DFT results

DFT-r2SCAN run on LaAg2Al4 (#65) finished: DOS at the Fermi level = 0.44 per eV per atom
DFT-r2SCAN run on Ba2SrAg3O6 (#123) finished: shear modulus G = 30.5 GPa, Young's modulus = 81.4 GPa, negative ratio of transverse to axial strain = 0.33, density = 6.27 g/cm³, modulus of hydrostatic compression = 78.7 GPa, Ranganathan–Ostoja-Starzewski anisotropy index = 2.5
DFT-PBEsol run on Ba6SrCa2Zn3 (#35), +3% biaxial strain in the (001) plane (remark: doubtful) finished: E_strained − E_unstrained = 6.948 meV per atom
DFT-r2SCAN run on BaSr2Ga2Si2 (Immm) finished: calculated E_g = 0.00 eV
r2SCAN+rVV10 run on Cs2SnGeBr6 (#225) finished: EFG V_zz (Cs) = 0.00 ×10²¹ V/m², EFG V_zz (Sn) = 0.00 ×10²¹ V/m², EFG V_zz (Ge) = 0.00 ×10²¹ V/m², EFG V_zz (Br) = 26.4 ×10²¹ V/m², quadrupole asymmetry parameter for bromine = 0.00, modulus of the bromine nuclear quadrupole coupling e²Qq/h = 197 MHz
r2SCAN+rVV10 with HSE06 band edges run on Rb2SrThS4 (#10), Sr monovacancy (remark: further charges may be stable) finished: zero-phonon line (ZPL) for electron capture at q = -1 = 1.79 eV, relaxation energy for electron capture in charge state -1 = 0.69 eV, mean phonon energy E_ph for capture of an electron by the -1 charge state = 22 meV, lower bound on the Huang–Rhys factor S for electron capture in charge state -1 = 31.6, classical activation energy for non-radiative electron capture by a centre of charge -1 = 0.44 eV, PL peak position for radiative electron capture by the -1 charge state = 1.10 eV
DFT-r2SCAN run on Mg2HgS3 (Fdd2) finished: electron Fröhlich coupling constant = 1.12, conduction-band polaron binding energy = 36 meV, m*_pol (electron) = 0.32 mₑ, hole Fröhlich parameter α_h = 2.52, hole polaron binding energy = 83 meV
HSE06 + SOC run on ordered Mg0.2Cd0.8O (#87) finished: relaxation-time-normalized electrical conductivity of the undoped crystal parallel to the a axis at 900 K = 0.0039 ×10¹⁸ per Ω m s, intrinsic c-axis conductivity normalised by the relaxation time τ at 900 K = 0.0050 ×10¹⁸ per Ω m s
DFT-r2SCAN run on Ni2Rh3Ir2 (#2) finished: elastic stiffness constant C44 = 161 GPa, elastic stiffness constant C55 = 136 GPa, elastic stiffness constant C66 = 135 GPa, elastic stiffness constant C14 = 24.2 GPa, elastic stiffness constant C15 = -37.3 GPa, elastic stiffness constant C16 = 13.8 GPa
DFT-r2SCAN run on Ti2Pd9Te (#123) finished: DOS at the Fermi level = 0.50 per eV per atom
DFT-r2SCAN run on Zr6Ga2Al (P-62m) finished: magnetization M = 0.00 μ_B/atom
DFT-HSE06 run on InAl3SbAs3 (P3m1) finished: calculated min. direct gap = 1.213 eV